## C3Hf2Ta2 (R3m), neutral Ta-site vacancy (V_Ta) (3-fold site), 28-atom supercell
DFT (r2SCAN) results
average outward movement of the atoms coordinating the defect site: 0.031 Å
displacement d_max of the most displaced host atom: 0.113 Å

## Nb6PdTa5 (Immm), neutral Ta-site vacancy (V_Ta) (site 2 of 3), 24-atom supercell
DFT (r2SCAN) results
average outward movement of the atoms coordinating the defect site: -0.117 Å
displacement d_max of the most displaced host atom: 0.163 Å